Crystal	Symmetry	Case	Method	Result
cubic ordered Ba0.25Sr0.75O	Pm-3m, cubic	substitutional Rb impurity at the Sr site (Rb_{Sr})	the study of a defect (r2SCAN, against HSE06's band edges, with one trapped carrier's self-interaction removed)	formation energy of the defect with the Fermi level at mid-gap, under growth conditions that favour it -0.87 eV; ΔHf of the defect at EF = E_VBM + Eg/2 on its energetically preferred site, in its most favorable growth limit -0.87 eV
tetragonal Cd2GeSiP4	I-4, tetragonal	interstitial S atom (S_{i})	the study of a defect (r2SCAN, against HSE06's band edges)	formation energy of the defect with the Fermi level at mid-gap, under growth conditions that favour it 2.46 eV; interstitial E_f at EF = Eg/2 (elemental chemical potential) 1.45 eV
rhombohedral NiSi64	R-3m, rhombohedral	interstitial F atom (F_{i})	the study of a defect (r2SCAN, against HSE06's band edges)	formation energy of the defect with the Fermi level at mid-gap, under growth conditions that favour it 2.23 eV; interstitial E_f at EF = Eg/2 (elemental chemical potential) -2.00 eV
tetragonal ordered Cd0.5Zn0.5Te	I-42d, tetragonal	substitutional Pb impurity at the Te site (Pb_{Te})	the study of a defect (r2SCAN+rVV10, against HSE06's band edges)	formation energy of the defect with the Fermi level at mid-gap, under growth conditions that favour it 2.13 eV
triclinic Hf7SnO16	P1, triclinic	interstitial H atom (H_{i})	the study of a defect (r2SCAN, against HSE06's band edges)	formation energy of the defect with the Fermi level at mid-gap, under growth conditions that favour it 0.75 eV
alpha-GeS	-	substitutional Ga impurity at the Ge site (Ga_{Ge})	the study of a defect (r2SCAN+rVV10, against HSE06's band edges)	formation energy of the defect with the Fermi level at mid-gap, under growth conditions that favour it 0.93 eV
triclinic La2Mo2O9	P1, triclinic	interstitial Zn atom (Zn_{i})	the study of a defect (r2SCAN, against HSE06's band edges, with one trapped carrier's self-interaction removed)	formation energy of the defect with the Fermi level at mid-gap, under growth conditions that favour it -0.31 eV; interstitial E_f at EF = Eg/2 (elemental chemical potential) -1.04 eV
AgZnInSe3	Cm	interstitial H	the study of a defect (r2SCAN+rVV10, against HSE06's band edges)	formation energy of the defect with the Fermi level at mid-gap, under growth conditions that favour it 1.30 eV
monoclinic RhSnCl5	P21/c, monoclinic	substitutional In impurity at the Sn site (In_{Sn})	the study of a defect (r2SCAN+rVV10, against HSE06's band edges)	formation energy of the defect with the Fermi level at mid-gap, under growth conditions that favour it 1.33 eV
orthorhombic YF3	Pnma	Li on Y's site	the study of a defect (r2SCAN, against HSE06's band edges, with one trapped carrier's self-interaction removed)	formation energy of the defect with the Fermi level at mid-gap, under growth conditions that favour it -2.26 eV
cubic Bi12SnO20	I23, cubic	interstitial Cl atom (Cl_{i})	the study of a defect (r2SCAN, against HSE06's band edges)	formation energy of the defect with the Fermi level at mid-gap, under growth conditions that favour it 2.66 eV; interstitial E_f at EF = Eg/2 (elemental chemical potential) 0.91 eV
ErVO4	I41/a	interstitial S	the study of a defect (r2SCAN, against HSE06's band edges)	formation energy of the defect with the Fermi level at mid-gap, under growth conditions that favour it 3.35 eV; interstitial E_f at EF = Eg/2 (elemental chemical potential) 3.35 eV
ramsdellite TiO2	Pnma, orthorhombic	interstitial Ag atom (Ag_{i})	the study of a defect (r2SCAN, against HSE06's band edges)	formation energy of the defect with the Fermi level at mid-gap, under growth conditions that favour it 1.48 eV; Ag_i formation energy (EF at midgap, elemental Ag reference) 1.48 eV
Al2BiP	I-42d	Be on Al's site	the study of a defect (r2SCAN+rVV10, against HSE06's band edges)	formation energy of the defect with the Fermi level at mid-gap, under growth conditions that favour it 0.66 eV